When orthorhombic CoB (110) on tetragonal SnO₂ (100) is calculated with r²SCAN+rVV10, the minimum atom–atom distance between film and substrate is 1.37 Å and the interface dipole barrier is -1.05 eV.